Y2Ru2O7 pyrochlore, u: 7.0, double counting: following, kelvin: 600 by PBEsol+DMFT at 600 K with U = 7 eV => percentage of magnetic-ion-derived states at the poorer edge of the DMFT gap Eg, reported as 0 if Eg is zero or set by a wide band 0.00 %
delafossite AgAlO2 in R-3m, No. 166, 6 GPa by PBEsol (remark: doubtful: the k-mesh, or the interpolation on it, may be too coarse) => average linear CTE at room temperature 5.809 ppm/°C, αc at room temperature 2.040 ppm/°C, Gruneisen gamma at room temperature 1.201
Na2LiPuCl6 in R3, No. 146 by r²SCAN+rVV10 => formation energy relative to the convex hull 47 meV/atom, cohesive energy Ec 3.79 eV/atom, crystal density 3.43 g/cm^3, formation energy per atom including spin-orbit coupling -2.232 eV/atom
SrZn5 in P6/mmm, No. 191 by r2SCAN => shortest Zn–Zn bond length 2.63 angstrom, distance between the nearest strontium and zinc atoms 3.16 angstrom
ZrPt3/gallium nitride (000-1) by r²SCAN with HSE06 band edges (remark: this method failed its lab check) => φBn 1.49 eV, φBp 1.66 eV
LaPdSbO6 in P312, No. 149 by HSE06 => theoretical direct band gap 3.56 eV, theoretical E_gap with SO coupling 3.50 eV
Sc2Zr4Sn3N3 in C2/c, No. 15 by r2SCAN => EFG Vzz (Sc) 1.00 ×10²¹ V/m², EFG asymmetry (Sc) 0.05, Sc quadrupolar coupling constant CQ (absolute value) 5.35 MHz, highest Sc NQR frequency 1.15 MHz
Zr4NiGa in I422, No. 97, neutral missing Ni atom (VNi), periodic cell with 24 atoms by HSEsol => mean density of states in a window of roughly ±0.4 eV centred on EF 0.837 states/eV per atom
MgZn2Te3 in Cc, No. 9, Zn-on-Mg antisite (ZnMg), Δμ at the growth limit of lowest defect ΔHf by r²SCAN+rVV10 with HSE06 band edges => E_form at the VBM (q = 0) -0.04 eV
MgRhF6 in P312, No. 149 by r²SCAN and HSE06 => stiffness coefficient c11 103 GPa, stiffness coefficient c12 44.9 GPa, stiffness coefficient c13 53.7 GPa, stiffness coefficient c33 129 GPa, stiffness coefficient c44 55.4 GPa, stiffness coefficient c15 5.9 GPa
ScMg2Sn in I4/mmm, No. 139 by r²SCAN+rVV10 => crystal density 3.91 g/cm^3, formation energy ΔEcp relative to the most competing phases 151 meV/atom, cohesive energy Ec 3.10 eV/atom, density of states at the Fermi level 0.68 per eV per atom
Co2Ni3 in Fdd2, No. 43 by r2SCAN => theoretical band-gap energy 0.00 eV